DFT results

Within DFT-r2SCAN, CoNiZr₆ (I4/mmm, #139) is found to have a volume-normalised absorption cross-section of a small spherical particle in water over 400–700 nm of 15 μm²/μm³ and a volume-normalised absorption cross-section of a small spherical particle in water over 700–1350 nm of 4.0 μm²/μm³. InRhRuSc (Pmmm, #47) was studied in DFT-r2SCAN, where its volume-normalised absorption cross-section of a small spherical particle in water over 400–700 nm equals 13 μm²/μm³ and its volume-normalised absorption cross-section of a small spherical particle in water over 700–1350 nm equals 7.1 μm²/μm³. BC₃Lu₃ (Cmcm, #63) was studied in DFT-r2SCAN, where its volume-normalised absorption cross-section of a small spherical particle in water over 400–700 nm equals 13 μm²/μm³ and its volume-normalised absorption cross-section of a small spherical particle in water over 700–1350 nm equals 5.2 μm²/μm³. Within DFT-r2SCAN, Ca₂Ir₃Si₅ (C2/c, #15) is found to have a volume-normalised absorption cross-section of a small spherical particle in water over 400–700 nm of 16 μm²/μm³ and a volume-normalised absorption cross-section of a small spherical particle in water over 700–1350 nm of 6.0 μm²/μm³. Within DFT-r2SCAN, Bi₂O₈SbY (Cmmm, #65) is found to have a volume-normalised absorption cross-section of a small spherical particle in water over 400–700 nm of 5.9 μm²/μm³ and a volume-normalised absorption cross-section of a small spherical particle in water over 700–1350 nm of 12 μm²/μm³. Within DFT-r2SCAN, ordered TiGe₀.₅Si₀.₅ (P2₁/m, #11) is found to have a volume-normalised absorption cross-section of a small spherical particle in water over 400–700 nm of 16 μm²/μm³ and a volume-normalised absorption cross-section of a small spherical particle in water over 700–1350 nm of 5.2 μm²/μm³. ScMnRh2 (P4/mmm) was studied in DFT-r2SCAN, where its volume-normalised absorption cross-section of a small spherical particle in water over 400–700 nm equals 16 μm²/μm³ and its volume-normalised absorption cross-section of a small spherical particle in water over 700–1350 nm equals 5.6 μm²/μm³. Au₄Sr₃Zn₄ (Immm, #71) was studied in DFT-r2SCAN, where its volume-normalised absorption cross-section of a small spherical particle in water over 400–700 nm equals 26 μm²/μm³ and its volume-normalised absorption cross-section of a small spherical particle in water over 700–1350 nm equals 5.4 μm²/μm³. Within DFT-r2SCAN, BaGePd₂ (Cmcm, #63) is found to have a volume-normalised absorption cross-section of a small spherical particle in water over 400–700 nm of 21 μm²/μm³ and a volume-normalised absorption cross-section of a small spherical particle in water over 700–1350 nm of 6.1 μm²/μm³. MoRu2 (P63/mmc) was studied in DFT-r2SCAN, where its volume-normalised absorption cross-section of a small spherical particle in water over 400–700 nm equals 7.0 μm²/μm³ and its volume-normalised absorption cross-section of a small spherical particle in water over 700–1350 nm equals 2.0 μm²/μm³. Within DFT-r2SCAN, MoScSi (Pnma, #62) is found to have a volume-normalised absorption cross-section of a small spherical particle in water over 400–700 nm of 12 μm²/μm³ and a volume-normalised absorption cross-section of a small spherical particle in water over 700–1350 nm of 4.2 μm²/μm³. Within DFT-r2SCAN, As₄CS₃Y₈ (R3̄m, #166) is found to have a volume-normalised absorption cross-section of a small spherical particle in water over 400–700 nm of 12 μm²/μm³ and a volume-normalised absorption cross-section of a small spherical particle in water over 700–1350 nm of 13 μm²/μm³. Within DFT-r2SCAN, LaNiIrGe2 (I-4m2) is found to have a volume-normalised absorption cross-section of a small spherical particle in water over 400–700 nm of 16 μm²/μm³ and a volume-normalised absorption cross-section of a small spherical particle in water over 700–1350 nm of 8.0 μm²/μm³. YSnGe2 (P4/mmm) was studied in DFT-r2SCAN, where its volume-normalised absorption cross-section of a small spherical particle in water over 400–700 nm equals 11 μm²/μm³ and its volume-normalised absorption cross-section of a small spherical particle in water over 700–1350 nm equals 2.4 μm²/μm³. PtZnSi (Pnma) was studied in DFT-r2SCAN, where its volume-normalised absorption cross-section of a small spherical particle in water over 400–700 nm equals 17 μm²/μm³ and its volume-normalised absorption cross-section of a small spherical particle in water over 700–1350 nm equals 4.4 μm²/μm³. Al₅Pd₂ (C2/c, #15) was studied in DFT-r2SCAN, where its volume-normalised absorption cross-section of a small spherical particle in water over 400–700 nm equals 11 μm²/μm³ and its volume-normalised absorption cross-section of a small spherical particle in water over 700–1350 nm equals 4.4 μm²/μm³. LaMn2C2 (Fddd) was studied in DFT-r2SCAN, where its volume-normalised absorption cross-section of a small spherical particle in water over 400–700 nm equals 15 μm²/μm³ and its volume-normalised absorption cross-section of a small spherical particle in water over 700–1350 nm equals 5.9 μm²/μm³. Al₂Pt₂Zn (P4/mbm, #127) was studied in DFT-r2SCAN, where its volume-normalised absorption cross-section of a small spherical particle in water over 400–700 nm equals 13 μm²/μm³ and its volume-normalised absorption cross-section of a small spherical particle in water over 700–1350 nm equals 5.4 μm²/μm³. CuHfLa (P4/nmm, #129) was studied in DFT-r2SCAN, where its volume-normalised absorption cross-section of a small spherical particle in water over 400–700 nm equals 17 μm²/μm³ and its volume-normalised absorption cross-section of a small spherical particle in water over 700–1350 nm equals 4.9 μm²/μm³. ScNi2B2 (C2/c) was studied in DFT-r2SCAN, where its volume-normalised absorption cross-section of a small spherical particle in water over 400–700 nm equals 17 μm²/μm³ and its volume-normalised absorption cross-section of a small spherical particle in water over 700–1350 nm equals 6.3 μm²/μm³. Within DFT-r2SCAN, Ge₃PdY₂ (Pmm2, #25) is found to have a volume-normalised absorption cross-section of a small spherical particle in water over 400–700 nm of 15 μm²/μm³ and a volume-normalised absorption cross-section of a small spherical particle in water over 700–1350 nm of 5.3 μm²/μm³. Sr3Pt2Zn9 (Immm) was studied in DFT-r2SCAN, where its volume-normalised absorption cross-section of a small spherical particle in water over 400–700 nm equals 26 μm²/μm³ and its volume-normalised absorption cross-section of a small spherical particle in water over 700–1350 nm equals 4.2 μm²/μm³. Within DFT-r2SCAN, Ag₂Ca₂Ge (C2/c, #15) is found to have a volume-normalised absorption cross-section of a small spherical particle in water over 400–700 nm of 21 μm²/μm³ and a volume-normalised absorption cross-section of a small spherical particle in water over 700–1350 nm of 4.2 μm²/μm³. Within DFT-r2SCAN, Ti4BN2 (Cmcm) is found to have a volume-normalised absorption cross-section of a small spherical particle in water over 400–700 nm of 15 μm²/μm³ and a volume-normalised absorption cross-section of a small spherical particle in water over 700–1350 nm of 5.3 μm²/μm³. Hf₃Mn₂Zn (P4/mmm, #123) was studied in DFT-r2SCAN, where its volume-normalised absorption cross-section of a small spherical particle in water over 400–700 nm equals 16 μm²/μm³ and its volume-normalised absorption cross-section of a small spherical particle in water over 700–1350 nm equals 7.1 μm²/μm³. Sc4AuAsSe2 (P2/m) was studied in DFT-r2SCAN, where its volume-normalised absorption cross-section of a small spherical particle in water over 400–700 nm equals 19 μm²/μm³ and its volume-normalised absorption cross-section of a small spherical particle in water over 700–1350 nm equals 11 μm²/μm³. Within DFT-r2SCAN, Ba₂BiInPd₆ (C2/m, #12) is found to have a volume-normalised absorption cross-section of a small spherical particle in water over 400–700 nm of 20 μm²/μm³ and a volume-normalised absorption cross-section of a small spherical particle in water over 700–1350 nm of 6.2 μm²/μm³. FePtZr₄ (I422, #97) was studied in DFT-r2SCAN, where its volume-normalised absorption cross-section of a small spherical particle in water over 400–700 nm equals 16 μm²/μm³ and its volume-normalised absorption cross-section of a small spherical particle in water over 700–1350 nm equals 4.0 μm²/μm³. La₂SrTe₃ (Immm, #71) was studied in r2SCAN+rVV10, where its volume-normalised absorption cross-section of a small spherical particle in water over 400–700 nm equals 11 μm²/μm³ and its volume-normalised absorption cross-section of a small spherical particle in water over 700–1350 nm equals 24 μm²/μm³. GeScTi (I4/mmm, #139) was studied in DFT-r2SCAN, where its volume-normalised absorption cross-section of a small spherical particle in water over 400–700 nm equals 15 μm²/μm³ and its volume-normalised absorption cross-section of a small spherical particle in water over 700–1350 nm equals 5.5 μm²/μm³. Within DFT-r2SCAN, AuCu₃Y₂ (Imm2, #44) is found to have a volume-normalised absorption cross-section of a small spherical particle in water over 400–700 nm of 28 μm²/μm³ and a volume-normalised absorption cross-section of a small spherical particle in water over 700–1350 nm of 4.9 μm²/μm³. AlHf₂Pd₂ (P4/mbm, #127) was studied in DFT-r2SCAN, where its volume-normalised absorption cross-section of a small spherical particle in water over 400–700 nm equals 15 μm²/μm³ and its volume-normalised absorption cross-section of a small spherical particle in water over 700–1350 nm equals 4.2 μm²/μm³.